{"formula": "Ca₈Y", "sg": "I4/mmm", "xc": "PBEsol", "conventional cell volume [Å³]": 707.6, "number of formula units Z": 2}
{"formula": "Y₃AlBr₃", "sg": "Pm3̄m", "xc": "r2SCAN+rVV10", "conventional cell volume [Å³]": 196.0, "number of atoms in the cell": 7}
{"formula": "Co₂Ni₃Cu₂", "sg": "R3m", "xc": "PBE", "conventional cell volume (hexagonal axes) [Å³]": 234.7, "number of formula units Z": 3}
{"formula": "VRu₃", "sg": "Pm3̄m", "xc": "TM", "conventional cell volume (Z = 1) [Å³]": 53.96}
{"formula": "Hf₂₃N₂₄", "sg": "R3̄m", "xc": "r2SCAN+rVV10", "conventional cell volume (hexagonal axes, Z = 3) [Å³]": 1651}
{"formula": "A15 Nb3Ge", "sg": "Pm-3n", "xc": "r2SCAN", "conventional cell volume (Z = 2) [Å³]": 136.2, "volume per atom [Å³]": 17.02}
{"formula": "BaAg₂HfSe₄", "sg": "I222", "xc": "r2SCAN", "conventional cell volume (Z = 2) [Å³]": 454.6}
{"formula": "CaSb", "sg": "P6₃/mmc", "xc": "r2SCAN", "remark": "doubtful: the k-mesh, or the interpolation on it, may be too coarse", "conventional cell volume [Å³]": 130.5, "number of formula units Z": 2}
{"formula": "In₄GaN₅", "sg": "R3̄m", "xc": "PBEsol", "conventional cell volume (hexagonal axes) [Å³]": 358.2, "number of formula units Z": 3}
{"formula": "NiZnGe", "sg": "P4/nmm", "xc": "r2SCAN", "conventional cell volume (Z = 2) [Å³]": 84.30}
{"formula": "Fe₃Ni", "sg": "P2/m", "xc": "PBEsol", "conventional cell volume (Z = 1) [Å³]": 44.52, "volume per atom [Å³]": 11.13}
{"formula": "CoFe₄GeO₈", "sg": "Imm2", "xc": "r2SCAN+U", "conventional cell volume [Å³]": 301.0, "number of atoms in the cell": 28}
{"formula": "KS₈", "sg": "I4̄m2", "xc": "MS-B86bl", "conventional cell volume (18 atoms) [Å³]": 652.2, "volume per atom [Å³]": 36.24}
{"formula": "TlLuSe₂", "sg": "R3̄m", "xc": "r2SCAN", "conventional cell volume (hexagonal axes) [Å³]": 336.0, "number of atoms in the cell": 12, "volume per atom [Å³]": 28.00}
{"formula": "NiAs-type PtSb", "xc": "r2SCAN", "conventional cell volume [Å³]": 83.59, "number of formula units Z": 2}
{"formula": "KCdAlP2", "sg": "P2/m", "xc": "r2SCAN", "conventional cell volume [Å³]": 237.9, "number of formula units Z": 2, "volume per atom [Å³]": 23.79}
{"formula": "YRhC₂", "sg": "Amm2", "xc": "PBEsol", "conventional cell volume [Å³]": 103.8, "number of atoms in the cell": 8}
{"formula": "Bi₂O₂(BO₃)", "sg": "Cmc2₁", "xc": "r2SCAN", "conventional cell volume (32 atoms) [Å³]": 409.6}
{"formula": "MnNi2GaSn", "sg": "Pnma", "xc": "PBE", "conventional cell volume [Å³]": 298.2, "number of formula units Z": 4, "volume per atom [Å³]": 14.91}
{"formula": "Pb₂SbI", "sg": "R3̄m", "xc": "revTPSS", "conventional cell volume (hexagonal axes, Z = 3) [Å³]": 426.7}
{"formula": "Ca₃Hf₂O₇", "sg": "I4/mmm", "xc": "WC", "conventional cell volume (Z = 2) [Å³]": 329.9}
{"formula": "In₂Al₂As₃P", "sg": "R3m", "xc": "MS1", "conventional cell volume (hexagonal axes) [Å³]": 605.4, "number of formula units Z": 3, "volume per atom [Å³]": 25.23}
{"formula": "WHf₂SiO₈", "sg": "Pm", "xc": "r2SCAN", "conventional cell volume [Å³]": 131.6, "number of formula units Z": 1, "volume per atom [Å³]": 10.97}
{"formula": "Zr₆NO", "sg": "R3̄", "xc": "PET-OMat-S (machine-learned potential)", "conventional cell volume (hexagonal axes, 24 atoms) [Å³]": 435.5, "volume per atom [Å³]": 18.15}
{"formula": "NaCl-type BaTe", "xc": "r2SCAN+rVV10", "conventional cell volume [Å³]": 346.6, "number of formula units Z": 4}
{"formula": "Fe₃GaTl₂", "sg": "P4/mmm", "xc": "PBEsol", "conventional cell volume (Z = 1) [Å³]": 92.48, "volume per atom [Å³]": 15.41}
{"formula": "BaCrSb", "sg": "P4/nmm", "xc": "r2SCAN+rVV10", "conventional cell volume [Å³]": 180.2, "number of formula units Z": 2}
{"formula": "HfVCo2", "sg": "Fm-3m", "xc": "r2SCAN", "conventional cell volume [Å³]": 224.2, "number of atoms in the cell": 16}
{"formula": "TaNbN2", "sg": "Cmc21", "xc": "PBEsol", "conventional cell volume (16 atoms) [Å³]": 170.3}
{"formula": "TaNb₂VS₁₀", "sg": "Pm", "xc": "r2SCAN+D3(BJ)+SOC", "conventional cell volume [Å³]": 377.0, "number of formula units Z": 1}
{"formula": "Np(SO₄)₂", "sg": "C2/m", "xc": "r2SCAN", "conventional cell volume [Å³]": 260.3, "number of atoms in the cell": 22}
{"formula": "TaRh2", "sg": "Immm", "xc": "HSE06", "conventional cell volume [Å³]": 90.42, "number of formula units Z": 2}